Ni₄IrPd in P4/mmm
functional: r2SCAN
Ir magnetic moment: 0.56 μ_B
Pd magnetic moment: 0.26 μ_B

La2MgPd4As3 in P-4m2
functional: r2SCAN
perceptual lightness L*: 72
colour parameter a*: 1
CIE b*: -1
chroma C*: 2